Computed values

At the r²SCAN level, a-HfO2 with a crystalline NbZrN2 overlayer (remark: a learned potential made the glass) shows a work function of the parted electrode of 2.524 eV and a unrelaxed work of separation of 2.189 J/m².
According to r²SCAN, a-Al2O3 with a largely disordered Cd3Al overlayer, with 7 O/nm² at the interface (remark: a learned potential made the glass) has a work function of the parted electrode of 4.765 eV.
According to r²SCAN, a-Al2O3 with a Re3La overlayer (remark: a learned potential made the glass) has a work function of the parted electrode of 2.598 eV and a unrelaxed work of separation of 2.482 J/m².
According to r²SCAN, a-Al2O3 with a largely disordered RuSc overlayer, with 4.5 O/nm² at the interface (remark: a learned potential made the glass) has a work function of the parted electrode of 3.208 eV.
At the r²SCAN level, crystalline Ni3Ta on amorphous HfO2 (remark: a learned potential made the glass) shows a work function of the parted electrode of 4.278 eV and a unrelaxed work of separation of 3.334 J/m².
According to r²SCAN, a-HfSiO4 with a ReSi3 overlayer (remark: a learned potential made the glass) has a work function of the parted electrode of 4.714 eV and a unrelaxed work of separation of 1.020 J/m².
According to r²SCAN, a-HfO2 with a Nb3Au overlayer (remark: a learned potential made the glass) has a work function of the parted electrode of 3.96 eV and a unrelaxed work of separation of 2.22 J/m².
At the r²SCAN level, a-HfSiO4 with a crystalline TiN overlayer, with 7 O/nm² at the interface (remark: a learned potential made the glass) shows a work function of the parted electrode of 5.445 eV.
At the r²SCAN level, a-ZrO2 with a crystalline Nb3Pt overlayer, with 2 O/nm² at the interface (remark: a learned potential made the glass) shows a work function of the parted electrode of 4.514 eV and a unrelaxed work of separation of 3.555 J/m².
According to r²SCAN, a-HfSiO4 with a crystalline Zr3Mo overlayer, with 2 O/nm² at the interface (remark: a learned potential made the glass) has a work function of the parted electrode of 3.689 eV and a unrelaxed work of separation of 2.538 J/m².
At the r²SCAN level, a-ZrO2 with a crystalline Re overlayer, with 7 O/nm² at the interface (remark: a learned potential made the glass) shows a work function of the parted electrode of 5.710 eV and a unrelaxed work of separation of 1.969 J/m².
According to r²SCAN, a-ZrO2 with a crystalline CuNi overlayer, with 4.5 O/nm² at the interface (remark: a learned potential made the glass) has a work function of the parted electrode of 6.170 eV and a unrelaxed work of separation of 2.383 J/m².
At the r²SCAN level, Ba3Ca on amorphous HfO2 (remark: a learned potential made the glass) shows a work function of the parted electrode of 2.42 eV.